Calculated properties

DFT-r2SCAN run on Co3Al4 [R-3m] (remark: metallic, and in good metals electrons carry most of the heat) finished: bulk over shear modulus = 1.79, longitudinal sound speed = 6.79 km/s, transverse sound speed = 3.84 km/s, mean sound speed = 4.27 km/s, Debye temperature = 551 K, minimum lattice thermal conductivity = 1.5 W/(m K)